First-principles data

With optB86b-vdW, we obtain for orthorhombic thallium indium disulfide (I222, no. 23) a volume of the conventional unit cell (Z = 4) of 407.2 Å³. With MACE-MPA-0 (machine-learned potential), we obtain for MoW5Fe2S8 (P1) a volume of the conventional unit cell of 267.9 Å³ and a number of formula units Z of 1. With GGA-PBE, we obtain for monoclinic AlInGa₂Sb₄ (Pm, no. 6) (remark: doubtful: the k-mesh, or the interpolation on it, may be too coarse) a volume of the conventional unit cell of 253.0 Å³ and a number of formula units Z of 1. With HSE, we obtain for RuPt (Pmma) a volume of the conventional unit cell (4 atoms) of 56.73 Å³. With r²SCAN, we obtain for orthorhombic RbKC₂ (Pnma, no. 62) a volume of the conventional unit cell (16 atoms) of 405.4 Å³. Calculations on orthorhombic tin disulfide (Fdd2, no. 43) with revPBE yield a volume of the conventional unit cell (Z = 8) of 803.8 Å³. With vdW-DF2, we obtain for zinc-blende strontium oxide a volume of the conventional unit cell of 185.4 Å³ and a number of formula units Z of 4. With r²SCAN, we obtain for CsInF3 (Fm-3m) a volume of the conventional unit cell of 828.4 Å³, a number of atoms in the cell of 40 and a volume per atom of 20.71 Å³. Calculations on orthorhombic TiAl₂ (Cmmm, no. 65) with r²SCAN yield a volume of the conventional unit cell of 188.4 Å³ and a number of formula units Z of 4. With GGA-PBE, we obtain for monoclinic Pt₅IrGe₂Si (Pm, no. 6) a volume of the conventional unit cell of 140.2 Å³ and a number of formula units Z of 1. Calculations on orthorhombic GdRu₂Si (Cmcm, no. 63) with r²SCAN yield a volume of the conventional unit cell (16 atoms) of 287.7 Å³ and a volume per atom of 17.98 Å³. Calculations on CoCl2·2H2O (Immm) with GGA-PBE yield a volume of the conventional unit cell of 242.8 Å³, a number of formula units Z of 2 and a volume per atom of 13.49 Å³. Calculations on ZrN (P63/mmc) with GGA-PBE yield a volume of the conventional unit cell (4 atoms) of 50.15 Å³. Calculations on Mg3Ga (Pm-3m) with LDA yield a volume of the conventional unit cell (4 atoms) of 77.15 Å³. With r²SCAN, we obtain for orthorhombic Sr₂PtZn₃ (Fmmm, no. 69) a volume of the conventional unit cell of 1159 Å³, a number of formula units Z of 8 and a volume per atom of 24.15 Å³. Calculations on rock-salt ZrC (Fm-3m) with HSE yield a volume of the conventional unit cell (Z = 4) of 103.2 Å³ and a volume per atom of 12.90 Å³. With GGA-PBE, we obtain for tetragonal tungsten dioxydiiodide (I4/mmm, no. 139) a volume of the conventional unit cell (10 atoms) of 269.7 Å³ and a volume per atom of 26.97 Å³. With GGA-PBEsol, we obtain for tetragonal Ge₂C (I-4m2, no. 119) a volume of the conventional unit cell of 181.2 Å³ and a number of formula units Z of 4. Calculations on WMo7N8 (P2/m) with SevenNet-0 (machine-learned potential) yield a volume of the conventional unit cell (16 atoms) of 163.5 Å³. Calculations on tetragonal SnSi₅ (I-4m2, no. 119) with SCAN yield a volume of the conventional unit cell (Z = 2) of 265.9 Å³. With MACE-MPA-0 (machine-learned potential), we obtain for tetragonal LaEr₂Al (P4/mmm, no. 123) a volume of the conventional unit cell (Z = 1) of 113.2 Å³. With PET-MAD-S 1.6 (machine-learned potential), we obtain for orthorhombic Na₆Cl₅I (Cmmm, no. 65) a volume of the conventional unit cell (Z = 2) of 577.4 Å³ and a volume per atom of 24.06 Å³. With HSE, we obtain for FeAsP (P2/m) a volume of the conventional unit cell of 81.05 Å³ and a number of atoms in the cell of 6. Calculations on trigonal KAgReBr₆ (P312, no. 149) with MACE-MPA-0 (machine-learned potential) yield a volume of the conventional unit cell (Z = 1) of 320.2 Å³.